DFT results

Compound, Space group, System, Method, Remark, Result
Ti2AlN(0001) on top of barium carbonate (100), -, -, r2SCAN+rVV10, -, shortest distance across 1.97 Å; interface dipole 2.28 eV
Y3Zn2, P4/mbm, -, DFT (r2SCAN), -, width of hyperbolic range 0.00 eV; mean interband ε2 from 800 to 2500 nm 45
BaNbO2(AsO4), P21/c, -, hybrid DFT (HSE06), -, theoretical band gap 5.28 eV
ordered Sr0.5Ca0.5O, R-3m, -, GW (G₀W₀@r2SCAN), -, theoretical band gap 5.88 eV
La2IrIn8, P4/mmm, -, PBEsol with spin–orbit coupling, -, phonon energy below which half of the resistivity at 77 K lies 9.8 meV
VNi5Ir6, Immm, -, DFT (r2SCAN), -, plasma frequency 4.14 eV; rms Fermi velocity 2.99 ×10⁵ m/s; resistivity times mean free path 9.48 ×10⁻¹⁶ Ω m²; lowest plasma frequency 3.90 eV; highest plasma frequency 4.52 eV; resistivity times mean free path along best axis 8.09 ×10⁻¹⁶ Ω m²
Hf8C4N (10-11), R-3m, "terminated by a half layer of C, with 4 Hf beneath", DFT (r2SCAN), -, work function 4.89 eV
α-OsP4, -, at a temperature of 600 K, DFT (r2SCAN), -, frequency below which heat is carried (50%) 70 cm-1; frequency below which heat is carried (90%) 161 cm-1
α-Al2O3, R-3c, Ge-Ge pair (GeAl–GeAl), PBE0, -, transition level above valence band (+2/0) 5.44 eV; transition level above valence band (0/-2) 6.44 eV
Rb2I4O11, P1, -, hybrid DFT (HSE06), -, formation energy -0.55 eV per atom
Rb2Bi(ClO4)5, P-1, -, r2SCAN with spin–orbit coupling, -, valence spin splitting 0.00 meV; valence spin splitting coefficient α 0.00 eV Å; conduction spin splitting 0.00 meV; conduction spin splitting coefficient α 0.00 eV Å
KTlAg2Cl6, R3, -, r2SCAN+rVV10, -, mean Bader charge (K) 0.86 e; mean Bader charge (Tl) 1.38 e; mean Bader charge (Ag) 0.63 e; mean Bader charge (Cl) -0.58 e
Sr4N2Se, Cmcm, -, DFT (r2SCAN), -, volume 24.1 Å³ per atom
ZnGa14Sn, P4/mmm, -, DFT (r2SCAN), -, resistivity times mean free path along worst axis 7.39 ×10⁻¹⁶ Ω m²
Al7As4Sb3, R3, +2.4% uniaxial strain along [0001], hybrid DFT (HSE06), -, "theoretical smallest direct gap 2.172 eV; hole mass (harmonic mean over directions) 0.237 m_e; energy relative to the unstrained cell 5.364 meV/atom; uniaxial stress, positive in tension 2.808 GPa"
Sr3B6O11F2, P21, holes, r2SCAN with spin–orbit coupling, "The holes are so heavy that they may hop rather than move in bands, which the calculation assumes", highest power factor over relaxation time (300 K) 1.9 ×10¹⁰ W/(m K² s); highest power factor over relaxation time (600 K) 1.2 ×10¹⁰ W/(m K² s); highest power factor over relaxation time (900 K) 0.91 ×10¹⁰ W/(m K² s)
Zr2Mn3Ni4, C2/m, -, DFT (r2SCAN), -, shear modulus 55.7 GPa; Young's modulus 147 GPa; Poisson ratio 0.32; density 7.73 g/cm³; hydrostatic bulk modulus 135 GPa; universal anisotropy index 1.6
Sc2HfZr6, C2/m, -, DFT (r2SCAN), -, volume 23.5 Å³ per atom
Hg3USe2F6, C2/m, -, r2SCAN+rVV10, -, electron mass within layers 2.4 m_e; electron density of states mass 5.3 m_e; effective density of conduction states at 300 K 3e+20 per cm³; distance to the next conduction band of its spin 0.04 eV; hole mass 2.6 m_e; hole mass within layers 2.2 m_e
DyCuSn, P63mc, -, DFT (r2SCAN), -, permittivity at 633 nm (ε1) 15; permittivity at 633 nm (ε2) 35
La3Cu2In7, Cmmm, -, DFT (r2SCAN), -, absorption of a small sphere in water (400 to 700 nm) 19 μm²/μm³; absorption of a small sphere in water (700 to 1350 nm) 5.2 μm²/μm³
ordered Hg0.25Cd0.75Te (010), Amm2, -, r2SCAN+rVV10, perhaps lowered by a distortion, surface energy 0.61 J/m²
CoSbS3, Pnma, missing Co atom (VCo), r2SCAN with HSE06 band edges, further charges may be stable, emission width at 300 K (electron capture at charge 0) 0.30 eV
ZrNb2MoN4, P3m1, "(11-20) surface, 7.5 Å film", PET-MAD-S 1.6 (machine-learned potential), -, surface energy 2.24 J/m²